Simulation summary

Calculations on Gd2CuO4 in I4/mmm, no. 139 with r²SCAN+D4 yield a conventional cell volume of 177.1 Å³, a number of atoms in the cell of 14 and a volume per atom of 12.65 Å³. Calculations on Mg7FeSi4O16 in P-1, no. 2 with r²SCAN+U yield a volume of the unit cell (28 atoms) of 291.5 Å³. With PBE, we obtain for Ga3P2Sb in I-4m2, no. 119 a unit cell volume of 285.6 Å³, a number of formula units Z of 2 and a volume per atom of 23.80 Å³. With r2SCAN, we obtain for ZrPd7 in P4/mmm, no. 123 a volume of the conventional unit cell (8 atoms) of 123.9 Å³. With r2SCAN, we obtain for CoGeTe in Pbca, no. 61 a volume of the unit cell (Z = 8) of 425.8 Å³. With r2SCAN, we obtain for TlTa3O9 in P21/m a cell volume (Z = 2) of 329.9 Å³. Calculations on monoclinic Gd2O3 in C2/m, no. 12 with HSE06 yield a volume of the conventional unit cell (30 atoms) of 434.5 Å³. Calculations on HfSn2O6 in P-3m1, no. 164 with PBEsol yield a unit-cell volume of 97.70 Å³ and a number of formula units Z of 1. Calculations on HfAu4Zn in F-43m, no. 216 with OFR2 yield a unit-cell volume (24 atoms) of 435.8 Å³. Calculations on CaZn2Al2 in I4/mmm with PBEsol yield a volume of the unit cell of 186.9 Å³, a number of formula units Z of 2 and a volume per atom of 18.69 Å³. Calculations on Rh2CuAl3 in P3m1, no. 156 with r²SCAN+D3(BJ)-ATM+SOC yield a unit cell volume of 83.26 Å³ and a number of atoms in the cell of 6. With SevenNet-l3i5 (machine-learned potential), we obtain for Rb2SnBr4Cl2 in I4/mmm, no. 139 a cell volume V (Z = 2) of 632.9 Å³. With r²SCAN+rVV10, we obtain for Cs2YAcS4 in P2/m, no. 10 a volume of the unit cell of 253.2 Å³ and a number of atoms in the cell of 8. Calculations on Zr6AlSb in C2/m, no. 12 with SevenNet-l3i5 (machine-learned potential) yield a unit cell volume of 351.7 Å³ and a number of atoms in the cell of 16. Calculations on Sc2CoSi2 in C2/m, no. 12 with r2SCAN yield a unit cell volume (20 atoms) of 321.0 Å³. With SevenNet-l3i5 (machine-learned potential), we obtain for NdNi3C in Pm-3m, no. 221 a unit cell volume (Z = 1) of 64.50 Å³. Calculations on FeNiSi in Pnma with PBEsol yield a unit cell volume of 125.6 Å³, a number of formula units Z of 4 and a volume per atom of 10.47 Å³. With r2SCAN, we obtain for L10 CoPd a cell volume V (Z = 1) of 26.24 Å³. With r2SCAN, we obtain for Ta2Ru4NiRh in P4/mmm, no. 123 a unit cell volume (8 atoms) of 113.2 Å³ and a volume per atom of 14.15 Å³. With PBEsol, we obtain for La2ZrScBiSb in Imm2, no. 44 a volume of the unit cell (12 atoms) of 336.2 Å³. With r2SCAN, we obtain for Ca10Al6Si13N30 in P1, no. 1 a cell volume of 687.9 Å³ and a number of formula units Z of 1. Calculations on MgCdZnTe3 in Cm, no. 8 with PET-OMAD-S (machine-learned potential) yield a volume of the conventional unit cell (12 atoms) of 381.2 Å³. Calculations on Cu3Ir4Si2 in P-3m1, no. 164 with r2SCAN yield a unit cell volume of 114.2 Å³ and a number of formula units Z of 1. Calculations on HfRh4Zn2Al in P4/mmm with LDA yield a unit-cell volume (Z = 1) of 108.8 Å³. Calculations on Au2Al2Se3S in Pm, no. 6 with r²SCAN+rVV10+SOC yield a cell volume V of 196.0 Å³ and a number of formula units Z of 1. With r2SCAN, we obtain for Hf3Sc3Rh4In6 in Amm2, no. 38 a unit cell volume (Z = 2) of 628.7 Å³. With PBEsol, we obtain for BaCaOsO6 in P3 a unit-cell volume (9 atoms) of 116.3 Å³. Calculations on rutile SnO2 in P4_2/mnm, no. 136 with PET-OMat-S (machine-learned potential) yield a volume of the conventional unit cell of 75.77 Å³ and a number of atoms in the cell of 6. With r2SCAN, we obtain for Sr2Pd5Zn4 in Fmmm, no. 69 a volume of the conventional unit cell (Z = 4) of 857.1 Å³. Calculations on half-Heusler YPdSb with HSE06 yield a cell volume (12 atoms) of 282.0 Å³. With PBEsol, we obtain for Ba2HfSe4 in I4/mmm, no. 139 a volume of the unit cell of 421.5 Å³ and a number of atoms in the cell of 14. With r²SCAN+rVV10, we obtain for glaserite-type K3ScV2O8 a unit cell volume (14 atoms) of 208.9 Å³.